DFT results

copper sulfide CuS$_{2}$ (Pnnm, no. 58) | r2SCAN | product of resistivity and electron mean free path along the least favourable axis: 15.0 ×10⁻¹⁶ Ω m²